DFT results

BaHoAgSe$_3$ (Cmcm), temperature: 300, carriers: holes, doping: 19; strained cells' stresses (r2SCAN+rVV10); longitudinal modulus used as AMSET input 89 GPa